First-principles data

Formula, Space group, System, Method, Frequency of the lowest Γ-point optical mode (negative values denote imaginary frequencies) [cm-1]
Cd1 Se3 Te1 Zn3, Pmm2, -1.2% uniaxial strain along [010], PET-OMat-S (machine-learned potential), 44.72
NiZrO3, R-3, -, rigid-ion Morse (force field), 152.8